{"compound": "ordered Mg0.5Cd0.5Se0.5S0.5", "space_group": "P3m1", "method": "G0W0@r²SCAN (with r²SCAN's spin-orbit coupling added)", "theoretical smallest direct gap from G0W0 with spin-orbit coupling [eV]": 2.80, "smallest vertical gap minus band gap by single-shot GW including spin-orbit effects [eV]": 0.00}
{"compound": "ordered Mg0.5Cd0.5Te", "space_group": "I-42d", "method": "G0W0@r²SCAN (with r²SCAN's spin-orbit coupling added)", "theoretical smallest direct gap from G0W0 with spin-orbit coupling [eV]": 2.69, "smallest vertical gap minus band gap by single-shot GW including spin-orbit effects [eV]": 0.00}